DFT results

We ran r²SCAN on Zr2TlN MAX phase and found that its net moment per formula unit is 0.00 μB.

We ran PBE+rVV10L on VWSi (F$\bar{4}$3m, cubic) (remark: another spin order may be lower) and found that its magnetic moment is 1.01 μB per formula unit.

We ran r²SCAN on Sc$_3$CoC$_4$ (Immm, orthorhombic) and found that its net magnetic moment is 0.00 μB per formula unit.

When MnI$_3$ (P6$_3$/mcm, hexagonal) is calculated with rMS-RPBEl (remark: another spin order may be lower), the magnetic moment is 4.0 μB per formula unit.